First-principles data

Fe4Ge (I4/m, No. 87); r2SCAN; modulus of rigidity: 56 GPa
TiTaCo6 (Fm-3m); r2SCAN; modulus of rigidity: 56 GPa; elastic modulus: 155 GPa
ZnCo16Si15 (Fm-3m, No. 225); r2SCAN; modulus of rigidity: 90 GPa; elastic modulus: 240 GPa
Cs2Tl2PdSn2Te9 (P42/mcm); r2SCAN+rVV10; modulus of rigidity: 14 GPa; elastic modulus: 34 GPa